DFT results

1. Zr3S2Se2Te2 (P3m1), P3m1 order with 18% unlike pairs: mBEEF (remark: doubtful: it includes the strain energy of another functional's geometry) energy relative to the P3m1 order with 16% unlike pairs -28.02 meV/atom